Task: estimate the r²SCAN+rVV10 result for monoclinic TaS₃ (evaluated at temperature T = 300 K).
Answer: cubic anharmonic force as a percentage of the harmonic force at classical thermal displacements 14, four-phonon percentage of the total scattering rate of heat-carrying phonons 5 and percentage contribution of tunneling to thermal conductivity 2

Task: estimate the r2SCAN result for MgHf3Pt2 (Pmc21).
Answer: density of states at the Fermi level with spin-orbit coupling 0.55 per eV per atom and cohesive energy including spin-orbit coupling 5.84 eV atom⁻¹

Task: estimate the r²SCAN+rVV10 shifted to the HSE06 gap result for C7H11NO8Sr (P-1).
Answer: refractive index in the long-wavelength limit 1.69, high-frequency dielectric constant ε_∞ 2.85, RI at 589 nm 1.72, birefringence in the long-wavelength limit 0.295, refractive-index anisotropy at 589 nm 0.325 and V_d 30

Q: What does r²SCAN+rVV10 give for Pb₂UCl₈ (C2/m)?
A: The lead electric field gradient (V_zz) is -15.7 ×10²¹ V/m² and the η of the EFG at Pb is 0.79.

Task: estimate the r²SCAN+U result for BiSnMoO₆ (P4₂nm).
Answer: unsigned on-site spin magnetic moment (Mo, w/ SOC) 0.54 Bohr magnetons and total spin moment (SOC included) 0.99 μB per formula unit

Q: What does r2SCAN give for Cu₂AuSi (Pmmm)?
A: The intraband plasma frequency is 7.40 eV, the v_F,rms is 9.67 ×10⁵ m/s, the ρλ is 9.06 ×10⁻¹⁶ Ω m², the lowest free-carrier plasma energy is 7.00 eV, the largest principal value of ω_p is 7.74 eV and the figure of merit ρλ along the optimal transport axis is 8.29 ×10⁻¹⁶ Ω m².

Task: estimate the r²SCAN with HSE06 band edges result for interstitial Cu (Cuᵢ) in Rb₄Mg₃H₁₀ (Cmce) (Δμ from equilibrium with the host's decomposition products) (remark: further charges may be stable).
Answer: defect formation energy at the valence band maximum (q = +3) -2.00 eV, defect formation energy at the valence band maximum (q = +2) -0.40 eV, defect formation energy at the valence band maximum (q = +1) -0.73 eV, defect formation energy at the valence band maximum (q = 0) 2.73 eV, defect formation energy at the valence band maximum (q = -1) 6.31 eV and defect formation energy at the valence band maximum (q = -2) 11.22 eV

Q: What does r2SCAN give for NaSrBO₃(001) (P2₁/c) (terminated by Na over O, from the bulk band edges)?
A: The conduction band minimum below the vacuum level is -0.73 eV.

Q: What does r2SCAN give for BiInO3 (Pnma)?
A: The B/G ratio is 2.46, the longitudinal speed of sound is 5.05 km/s, the shear-wave speed c_s is 2.59 km/s, the average acoustic velocity is 2.90 km/s, the T_Debye is 361 K and the minimal lattice thermal conductivity (k_min) is 0.99 W m⁻¹ K⁻¹.

Q: What does r2SCAN give for Sc₃Ti₅N₈ (R-3m)?
A: The superconducting gap variation across the Fermi surface (r2SCAN, SOC-corrected where applicable) is 61 %, the r2SCAN London penetration depth λ_L in the clean limit, including any SOC correction is 47 nm, the ξ_clean (r²SCAN, incl. spin-orbit coupling correction, if any) is 134 nm, the λ × mean-squared phonon energy from r2SCAN (SOC correction included, if any) is 1037 meV² and the logarithmic moment ω_log of the Eliashberg spectral function at the r2SCAN level, after any spin-orbit correction is 34.1 meV.

Q: What does r2SCAN give for Sr3Ca4Ag (P4/mmm)?
A: The cohesive energy E_c is 2.12 eV atom⁻¹ and the volumetric mass density is 2.58 g/cm^3.

Task: estimate the r2SCAN result for SrTiO₃(11-20) (R-3c) (terminated by 2 O over O).
Answer: direction-averaged surface stress (tensile positive) -0.1 N/m

Task: estimate the r2SCAN result for TeO2 (Ima2).
Answer: Fröhlich electron-phonon coupling parameter for holes 3.83, hole polaron binding energy 250 meV and averaged LO-phonon energy E_LO 62 meV

Task: estimate the r²SCAN+rVV10 result for Cs2NpSnS4 (P2/m).
Answer: computed band-gap energy 0.59 eV

Task: estimate the rVV10 result for TaHf₂S₂Se₄ (P3m1) (remark: without LO-TO splitting).
Answer: highest-frequency Γ mode without LO–TO splitting 314 cm-1

Task: estimate the G₀W₀@r²SCAN result for PdTe₄ (Pmna).
Answer: G0W0 electron lifetime at 2 eV 4.8 fs, single-shot GW inelastic MFP of excited electrons at 2 eV 2.2 nm, single-shot GW inelastic MFP of excited electrons at 5 eV 1.8 nm, hot-hole lifetime at 2 eV (G0W0) 4.6 fs and inelastic mean free path (IMFP) of 2 eV holes from G₀W₀ 1.8 nm